First-principles data

Ti2AlC MAX phase [P63/mmc], at 15 GPa / LDA / V/N: 12.2 Å3/atom
AlB2-type yttrium diboride [P6/mmm, hexagonal] / PBEsol (remark: without LO-TO splitting) / highest-frequency Γ mode without LO–TO splitting: 624 cm⁻¹
GaAl2N3 [I-4m2] / PBEsol / lowest zone-center optical phonon frequency (negative if imaginary): 210.7 cm⁻¹ / average κL at room temperature: 118.4 W m-1 K-1 / phonon thermal conductivity κph in the plane normal to c at room temperature: 140.3 W m-1 K-1 / isotopically pure lattice thermal conductivity κ_pure at room temperature, averaged over x, y and z: 123.8 W m-1 K-1
lead fluosilicate [R-3m, rhombohedral] / r2SCAN / D_calc: 6.01 g cm⁻³ / atomization energy per atom: 4.75 eV per atom
epsilon-titanium(II) hydride [I4/mmm, tetragonal], at 3 GPa / PBEsol (remark: doubtful) / average band velocity magnitude at EF: 2.535 10⁵ m/s
KLiS2O7 [C2] / HSE06 / calculated band gap: 7.34 eV
lithium niobite (LiNbO2), at 16 GPa / PBEsol / lowest zone-center optical phonon frequency (negative if imaginary): 94.67 cm⁻¹ / average κL at room temperature: 49.68 W m-1 K-1 / phonon thermal conductivity κph in the plane normal to c at room temperature: 68.19 W m-1 K-1 / c-axis phonon thermal conductivity κph at room temperature: 12.65 W m-1 K-1 / isotopically pure lattice thermal conductivity κ_pure at room temperature, averaged over x, y and z: 50.58 W m-1 K-1
titanium(III) phosphide [P6_3/mmc, hexagonal] / r2SCAN / lattice constant a: 3.497 Å / length of lattice vector c: 11.69 Å / D_calc: 4.233 g cm⁻³ / ⟨dNN⟩: 2.464 Å; vs measured: a = 3.487, c = 11.65 Å (TiP type), density = 4.27 g/cm³ (hexagonal, theoretical density)
MnBe [P63mc] / r2SCAN / largest atomic magnetic moment: 3.30 μB / saturation magnetisation μ_0M_s: 0.55 T / Fermi-level spin polarization magnitude: 81 % / lowest energy among non-FM spin configurations, referenced to FM: -68.5 meV per magnetic atom
Zr2SnO5 [P21/c] / r2SCAN with independent particles and HSE06's gap / ion-clamped dielectric constant within the independent-particle approximation (IPA): 5.38 / constringence: 12.8 / spread of the absorption onset energy E_onset between polarisations: 0.02 eV / theoretical maximum solar cell efficiency for a film 500 nm thick: 1.8 % / α(589 nm): 0.00 per μm
CsScI3 [P6_3/mmc, hexagonal] / vdW-DF-cx / V/N: 38.5 Å3/atom
Cu–0.3 at.% Sb alloy (40 nm grain size, Σ5(310) GBs) / PBE activation and segregation energies in a Korhonen-type stress, solute and void model / decimal logarithm of the life in hours: 1.71
NiRh2O6 [P4_2/mnm, tetragonal] / r2SCAN+U / D_calc: 6.59 g cm⁻³ / electronic DOS g(EF): 0.47 per eV per atom
NbMo2 [I4/mmm, tetragonal] / r2SCAN (remark: without LO-TO splitting) / highest-frequency Γ mode without LO–TO splitting: 266 cm⁻¹
LiBiMgCl6 [P312, trigonal] / r2SCAN+rVV10 / D_calc: 3.50 g cm⁻³ / energy relative to the most stable decomposition products: 24 meV per atom / atomization energy per atom: 3.28 eV per atom
PbTaO4 [C2/c] / r2SCAN+rVV10 / ΔEf: -2.33 eV per atom
Ca3SbN [Pm-3m], (110) surface / r2SCAN+rVV10 / surface energy: 1.14 J/m^2
Fe3Co2Pd2 [R3m, rhombohedral], -3.6% uniaxial strain along [0001] / EAM (force field) / E_strained − E_unstrained: 11.37 meV per atom / uniaxial normal stress (compression negative): -8.021 GPa
weberite-type La3TaO7 / r2SCAN / ΔEf: -3.71 eV per atom
Cs3Tl5 [Cmcm, orthorhombic] / r2SCAN+rVV10 / transport spin polarization (negative if minority spins dominate): 0.0 % / square root of the Fermi-surface average of v_F²: 2.89 10⁵ m/s / smallest unscreened plasma frequency for any polarisation direction: 1.47 eV / resistivity scaling figure of merit ρ0 × λ: 51.6 10⁻¹⁶ Ω m² / resistivity–mean free path product along the most favorable axis: 40.1 10⁻¹⁶ Ω m² / highest ρλ among the transport axes: 70.9 10⁻¹⁶ Ω m²
TiNb3C4 [Pm-3m] / PBEsol (remark: doubtful) / mixing enthalpy with respect to Fm-3m TiC and Fm-3m NbC: -29.70 meV per atom
BaBe2N2 [I4/mcm] / HSE06 / ΔEf: -1.03 eV per atom
SrY2BeO5 [P-1, triclinic] / r2SCAN / V/N: 13.7 Å3/atom
Lu3ScV4O16 [P-4m2, tetragonal] / r2SCAN / D_calc: 5.70 g cm⁻³ / energy relative to the most stable decomposition products: 6 meV per atom / atomization energy per atom: 6.60 eV per atom